Calculated properties

Q: What does r2SCAN meta-GGA give for LuCrF5 (P4/mmm)?
A: The conventional cell volume is 140.3 Å³ and the number of atoms in the cell is 7.